- alpha-YSF [P4/nmm]: Hartree-Fock+SOC unit cell volume 103.5 Å³, number of atoms in the cell 6
- Na2SrGeSe4 [I-42m]: r²SCAN+rVV10 unit cell volume (Z = 2) 431.4 Å³